Computed values

[r2SCAN meta-GGA] Ba1 Cr2 Li2 O8 (R3̄, #148): calculated smallest direct band-gap energy Eg,dir = 3.16 eV
[r2SCAN meta-GGA] ScBeCH (P3m1, #156): formation energy = -0.53 eV/atom
[DFT (PBEsol)] Si1 Ta1 W1 (P3m1, #156): lowest zone-centre optic mode frequency (negative when imaginary) = 82.52 1/cm
[r²SCAN+rVV10] Ag1 Cl6 Tc1 (Pc, #7): maximum magnetic moment on an individual atom = 1.77 Bohr magnetons, magnetisation μ0M = 0.13 T, magnitude of the spin polarisation P at the Fermi energy = 100 %, lowest energy among non-FM spin configurations, referenced to FM = 17.4 meV per magnetic atom